| compound | space group | theory | unit-cell volume (Z = 1) [Å³] |
|---|---|---|---|
| Cd2ZnC10N4O8H14Cl4 | No. 2 | LDA | 484.5 |